DFT results

Crystal & Space group & Functional & Remark & Average nearest-neighbor distance at the 3-coordinate Ba site [Å] \\
\hline
BaPbZn2O2S2 & P3m1 & rev-vdW-DF2 & doubtful & 2.468 \\